## Sc3CO2 (Immm, No. 71)
r2SCAN results
surface energy of the lowest termination of the easiest face: 1.70 J/m²
work function of the lowest termination of the easiest face: 2.65 eV